Computed values

| Crystal | Symmetry | Functional | Result |
|---|---|---|---|
| Al₄AgLa₂Si₃ | No. 115 | DFT (r2SCAN) | nearest neighbours (Al–Si) 2.55 Å; nearest neighbours (Ag–Al) 2.58 Å; nearest neighbours (La–Al) 3.28 Å |
| RuTi₃Bi₆O₁₈ | No. 1 | DFT (r2SCAN) | nearest neighbours (Ti–O) 1.74 Å; nearest neighbours (Ru–O) 1.84 Å; nearest neighbours (Bi–O) 2.19 Å |
| Sc₄P₂Se | No. 166 | DFT (r2SCAN) | nearest neighbours (Sc–P) 2.60 Å; nearest neighbours (Sc–Se) 2.77 Å |
| C₆H₆CuIN₂O | No. 14 | r²SCAN+rVV10 | nearest neighbours (N–H) 1.01 Å; nearest neighbours (C–H) 1.08 Å; nearest neighbours (C–O) 1.24 Å; nearest neighbours (C–N) 1.34 Å; nearest neighbours (C–C) 1.38 Å; nearest neighbours (Cu–N) 2.01 Å |
| MoAg₂KCl₈ | No. 2 | r²SCAN+U+rVV10 | nearest neighbours (Mo–Cl) 2.36 Å; nearest neighbours (Ag–Cl) 2.52 Å; nearest neighbours (K–Cl) 3.06 Å |
| Co₄AcO₈ | No. 12 | r²SCAN+U | nearest neighbours (Co–O) 1.86 Å; nearest neighbours (Ac–O) 2.48 Å |
| MgNaSbS₃ | No. 11 | r²SCAN+rVV10 | nearest neighbours (Mg–S) 2.59 Å; nearest neighbours (Sb–S) 2.62 Å; nearest neighbours (Na–S) 2.75 Å |
| U₂CrNa₂Se₆ | No. 12 | r²SCAN+rVV10 | nearest neighbours (Cr–Se) 2.61 Å; nearest neighbours (U–Se) 2.82 Å; nearest neighbours (Na–Se) 2.96 Å |
| Ru2Be3 | P4/mbm | DFT (r2SCAN) | nearest neighbours (Be–Be) 2.02 Å; nearest neighbours (Ru–Be) 2.22 Å |
| Rh₄MoV₃ | No. 51 | DFT (r2SCAN) | nearest neighbours (V–Rh) 2.64 Å; nearest neighbours (Mo–Rh) 2.67 Å |
| Rh₆SrSiSb₃ | No. 187 | DFT (r2SCAN) | nearest neighbours (Rh–Si) 2.48 Å; nearest neighbours (Rh–Sb) 2.62 Å; nearest neighbours (Sr–Sb) 3.17 Å |
| Ni₂BiSr₅O₁₀ | No. 139 | r²SCAN+U | nearest neighbours (Ni–O) 1.88 Å; nearest neighbours (Bi–O) 2.21 Å; nearest neighbours (Sr–O) 2.39 Å |
| TiTaAl | Pnma | DFT (r2SCAN) | nearest neighbours (Ta–Al) 2.74 Å; nearest neighbours (Ti–Al) 2.75 Å |
| Au₅Sr₂Ge₃ | No. 72 | DFT (r2SCAN) | nearest neighbours (Au–Ge) 2.51 Å; nearest neighbours (Sr–Au) 3.34 Å |
| Zn₃NiHf₄ | No. 123 | DFT (r2SCAN) | nearest neighbours (Hf–Ni) 2.76 Å; nearest neighbours (Hf–Zn) 2.83 Å |
| Ni7Al12 | P-1 | DFT (r2SCAN) | nearest neighbours (Ni–Al) 2.38 Å |